We ran DFT (r2SCAN) on ScSbO$_4$ (Cmmm) and found that its r2SCAN high-frequency relative permittivity is 4.13.

When HfZrO$_4$ (hafnium zirconate) (P2$_1$/c) is calculated with DFT (r2SCAN), the r2SCAN high-frequency relative permittivity is 4.52.